Task: estimate the r2SCAN meta-GGA result for the (110) facet of Ti-Ru-Pd compound Ti<sub>3</sub>RuPd<sub>4</sub> [P4/mmm] (11.2 Å slab).
Answer: density of states N(E) averaged over approximately E<sub>F</sub> ± 0.2 eV 0.668 states/eV per atom

Q: What does mBEEF give for ScZrTe [P4/nmm]?
A: The density of states N(E) averaged over approximately E<sub>F</sub> ± 0.2 eV is 0.655 states/eV per atom.

Q: What does r2SCAN meta-GGA give for the (0001) facet of Ti-Zn compound TiZn<sub>6</sub> [R-3m] (13.8 Å slab)?
A: The density of states N(E) averaged over approximately E<sub>F</sub> ± 0.2 eV is 0.471 states/eV per atom.

Q: What does GGA-PBEsol give for the Lu-Ni compound LuNi [Pm-3m] (lattice parameters set to ScNi values)?
A: The density of states N(E) averaged over approximately E<sub>F</sub> ± 0.2 eV is 0.564 states/eV per atom, the average v<sub>F</sub> is 6.956 10⁵ m/s, the maximum local spin moment is 0.000 μB, the direction-averaged ω<sub>p</sub> is 6.843 eV and the product of resistivity and electron mean free path, averaged over directions is 7.257 10⁻¹⁶ Ω m².

Q: What does GGA-PBEsol give for hafnium nitride (Hf<sub>4</sub>N) [Cmmm]?
A: The density of states N(E) averaged over approximately E<sub>F</sub> ± 0.2 eV is 0.496 states/eV per atom, the direction-averaged ω<sub>p</sub> is 2.746 eV and the product of resistivity and electron mean free path, averaged over directions is 22.45 10⁻¹⁶ Ω m².

Q: What does rev-vdW-DF2 give for the Ti-Rh-Ag compound TiRhAg<sub>2</sub> [I4/mmm] (P = 4.5 GPa)?
A: The density of states N(E) averaged over approximately E<sub>F</sub> ± 0.2 eV is 0.438 states/eV per atom and the average v<sub>F</sub> is 3.989 10⁵ m/s.

Task: estimate the MS2 result for GaSb3STe5 [R3m].
Answer: density of states N(E) averaged over approximately E<sub>F</sub> ± 0.2 eV 0.137 states/eV per atom

Task: estimate the BEEF-vdW result for the (0001) surface of Mg6RhAg2 [P-3m1] (8.7 Å film) (remark: doubtful).
Answer: density of states N(E) averaged over approximately E<sub>F</sub> ± 0.2 eV 0.502 states/eV per atom